Crystal; Symmetry; Method; Strongest IR peak position [1/cm]; Integrated molar absorption coefficient of the strongest IR line [km/mol per formula unit]; Total IR intensity per unit volume [km/mol per Å³]; IR intensity ratio I_max/ΣI [%]; Maximum phonon frequency ω_max at the Gamma point (no NAC) [1/cm]
LiNiF3; Imm2; PBE+U; 306; 309; 23.22; 24; 426